compound	Sommerfeld coefficient (lab-measured) [×10⁻⁴ k_B/K per atom]
Mg33.5Zn40Ga26.5 (Frank-Kasper-type icosahedral quasicrystal)	1.1
Ni50Mn37In2.6Sn10.4 (martensite)	5.4
Al65Cu20Ru15 (icosahedral quasicrystal, Mackay-type)	0.13
Zn40Mg39.5Ga20.5 (icosahedral quasicrystal (Bergman-type))	1.1
Al70Cu15Ru15 (icosahedral quasicrystal, Mackay-type)	0.2
Zr75Rh25 (amorphous)	6.1